formula	space group	theory	cell volume [Å³]	number of formula units Z
Ca₂La₂MgTi₃O₁₂	#1	r²SCAN	234.4	1